First-principles data

omega-phase Ti / PET-MAD-S 1.6 (machine-learned potential) / unit cell volume: 51.38 Å³ / number of atoms in the cell: 3
Zn2InGe2As5 (C222_1) / r²SCAN+rVV10 / unit cell volume: 935.2 Å³ / number of atoms in the cell: 40
LuBiPoSe2 (R3m) / optB86b-vdW / unit cell volume (hexagonal axes): 445.4 Å³ / number of formula units Z: 3
SiGeAs2O (P21) / PBEsol / unit cell volume (10 atoms): 203.3 Å³